Crystal & Space group & Method & Result \\
\hline
Ti$_{3}$Ga$_{2}$C$_{2}$ & R-3m & r2SCAN meta-GGA & total spin moment per formula unit 0.00 μB \\
Sc$_{5}$As$_{3}$ & P6$_{3}$/mcm & r2SCAN meta-GGA & total magnetic moment 0.00 μB/formula unit \\